Al2ZrO5 in Cmcm was studied in LDA, where its cell volume equals 346.4 Å³, its number of atoms in the cell equals 32 and its volume per atom equals 10.82 Å³.

Within LDA, GeSn2N4 in I-42d is found to have a cell volume of 354.3 Å³ and a number of formula units Z of 4.

Within r2SCAN0+SOC, RbZnP in P-6m2 is found to have a cell volume (Z = 1) of 78.33 Å³ and a volume per atom of 26.11 Å³.

Ca2ScAgO4 in P4/mmm was studied in HSE06, where its cell volume (8 atoms) equals 129.5 Å³.

Within PBEsol, Zn2SSe in P3m1 is found to have a cell volume of 166.5 Å³ and a number of formula units Z of 2.

Within PBE0, Ca4HfTi3Si4O20 in P-1 is found to have a cell volume of 377.3 Å³, a number of formula units Z of 1 and a volume per atom of 11.79 Å³.

Within PBE, In3NSb2 in P3m1 is found to have a cell volume (Z = 1) of 177.5 Å³.

Within LDA, Cs2RbSbF6 in Fm-3m is found to have a cell volume of 822.2 Å³ and a number of formula units Z of 4.

Within vdW-DF2, Zr4RhIn in P4/mmm is found to have a cell volume (6 atoms) of 136.3 Å³.

AlBN2 in Amm2 was studied in MACE-MPA-0+D3(BJ) (machine-learned potential), where its cell volume (24 atoms) equals 251.3 Å³.

La3In2 in I4/mmm was studied in HSE06, where its cell volume (Z = 2) equals 325.2 Å³.

Within r2SCAN+rVV10, Cs2TlBiBr6 in Fm-3m is found to have a cell volume of 1647 Å³, a number of formula units Z of 4 and a volume per atom of 41.17 Å³.